Calculated properties

We ran MACE-MPA-0+D3(BJ) (machine-learned potential) on Sb2SSeTe (#11) and found that its cell volume V (10 atoms) is 277.1 Å³. When Ni3PdGe2Si2 (#6) is calculated with PBEsol, the unit-cell volume is 105.5 Å³ and the number of formula units Z is 1. When Sn (#65) is calculated with PBE, the volume of the unit cell (2 atoms) is 58.50 Å³ and the volume per atom is 29.25 Å³. We ran AM05 on ZnIr3Y2 (#166) and found that its cell volume V (hexagonal axes) is 311.8 Å³, its number of atoms in the cell is 18 and its volume per atom is 17.32 Å³. We ran HSE06 on Ta2VTiHfC5 (#6) and found that its unit cell volume is 213.2 Å³ and its number of formula units Z is 2. We ran r2SCAN on InAgSeTe (#160) and found that its conventional cell volume (hexagonal axes, Z = 3) is 373.0 Å³. We ran HSE06 on V4Nb4CaBa7O24 (#1) and found that its volume of the unit cell is 520.0 Å³, its number of formula units Z is 1 and its volume per atom is 13.00 Å³. We ran r2SCAN on EuPdI4O12 (#1) and found that its unit cell volume (18 atoms) is 287.5 Å³ and its volume per atom is 15.97 Å³. We ran r2SCAN on hexagonal diamond Si (#194) and found that its conventional cell volume (4 atoms) is 80.66 Å³ and its volume per atom is 20.16 Å³. We ran PBEsol on MoW5 (#164) and found that its unit cell volume (Z = 1) is 93.79 Å³. When PdCuHf2 (#225) is calculated with LDA, the cell volume V is 262.7 Å³ and the number of atoms in the cell is 16. When Ca2BaNa3P2Sb (#38) is calculated with AM05, the cell volume V (18 atoms) is 470.5 Å³. We ran PET-MAD-S 1.6 (machine-learned potential) on PbLi (#43) and found that its unit cell volume (Z = 16) is 756.4 Å³. We ran r2SCAN on Pd6La2As (#166) and found that its unit-cell volume (hexagonal axes, Z = 3) is 515.7 Å³. When Er2Si2O7 (#12) is calculated with CHGNet 0.3.0 (machine-learned potential), the unit-cell volume is 287.8 Å³, the number of atoms in the cell is 22 and the volume per atom is 13.08 Å³. When GaAlNiY (#36) is calculated with HSE06, the unit cell volume is 278.9 Å³, the number of formula units Z is 4 and the volume per atom is 17.43 Å³. We ran revPBE+D3(BJ) on SiO2 (#141) and found that its unit cell volume (12 atoms) is 102.3 Å³. When Au2Se (#63) is calculated with r2SCAN, the cell volume is 283.8 Å³ and the number of atoms in the cell is 12. We ran r2SCAN on MnSrAsF (#129) and found that its cell volume V (8 atoms) is 155.2 Å³. When PtMg3Si3Ge2 (#189) is calculated with r2SCAN-L, the volume of the conventional unit cell (Z = 1) is 154.6 Å³. When In2HgSe4 (#111) is calculated with revTPSS, the unit cell volume is 204.9 Å³ and the number of atoms in the cell is 7. When Rh3Li2 (R-3m) is calculated with PBEsol, the unit cell volume (hexagonal axes, Z = 3) is 209.8 Å³. When IrTa (#123) is calculated with HSE06, the conventional cell volume is 31.45 Å³ and the number of atoms in the cell is 2. We ran r2SCAN on Nb2P3 (#187) and found that its volume of the unit cell (Z = 1) is 85.08 Å³.